Crystal; Space group; Method; Optical dielectric constant; Optical index n; Birefringence δ; Below-gap reflectance; Electronic polarizability αe [Å³ per formula unit]
Sr3CaNi2W2O12; P1; HSE; 4.36; 2.09; 0.008; 0.124; 30.6